formula	space group	functional	result
CuZn2Al6	P-62m, hexagonal	MACE-MPA-0 (machine-learned potential)	conventional cell volume 140.8 Å³; number of atoms in the cell 9; volume per atom 15.64 Å³
SrAg4Ge3	P4/mmm, tetragonal	HSE06	unit cell volume 167.6 Å³; number of formula units Z 1
CoWP2	P63/mmc, hexagonal	r2SCAN	unit-cell volume 104.5 Å³; number of atoms in the cell 8
ZrI4	P-43m	LDA	unit cell volume 209.1 Å³; number of formula units Z 1
Fe9Rh7	Pm-3m, cubic	r2SCAN	unit cell volume (16 atoms) 211.7 Å³
ordered MgZnSn0.5Si0.5O4	Imm2, orthorhombic	rigid-ion Morse (force field)	volume of the unit cell (28 atoms) 297.5 Å³; volume per atom 10.63 Å³
Sc6Se2S3	C2/m	r2SCAN	cell volume V (Z = 2) 435.8 Å³
ordered Sr2.5Ca0.5Sn5	Amm2, orthorhombic	PBEsol	unit-cell volume (32 atoms) 950.4 Å³